Computed values

## Au8Ag in I4/mmm
DFT (PBEsol) results
conventional cell volume (Z = 2): 306.8 Å³

## TiCu2Zn4 in Cmmm, No. 65
DFT (r2SCAN) results
conventional cell volume (14 atoms): 190.8 Å³

## Ca2Pd3Al in R-3m
DFT (r2SCAN) results
conventional cell volume (hexagonal axes): 341.3 Å³
number of formula units Z: 3
volume per atom: 18.96 Å³

## Cu5Co7 in P3m1
DFT (PBEsol) results
conventional cell volume: 129.0 Å³
number of atoms in the cell: 12
volume per atom: 10.75 Å³

## ScPt4In3 in I4/mmm, No. 139
DFT (r2SCAN) results
conventional cell volume (Z = 2): 281.9 Å³
volume per atom: 17.62 Å³

## cinnabar-type mercuric telluride
DFT (r2SCAN) results
conventional cell volume (Z = 3): 196.6 Å³

## Mn2CoSnN in P4/mmm, No. 123
DFT (r2SCAN) results
conventional cell volume (Z = 1): 65.00 Å³
volume per atom: 13.00 Å³

## PbPr2Si2S8 in Cc, No. 9
DFT (r2SCAN) results
conventional cell volume (52 atoms): 1275 Å³

## Rh5CoAl4 in P4/mmm, No. 123
DFT (r2SCAN) results
conventional cell volume (Z = 1): 131.4 Å³

## Hf4N3 in Fmmm, No. 69
DFT (PBE) results
conventional cell volume: 373.2 Å³
number of formula units Z: 4
volume per atom: 13.33 Å³

## Rb3ZrSb2Te6 in C2/m, No. 12
r2SCAN+rVV10 results
conventional cell volume (Z = 2): 863.5 Å³

## Sn2Si3Ge5 in Imm2, No. 44
vdW-DF-cx results
conventional cell volume: 487.3 Å³
number of formula units Z: 2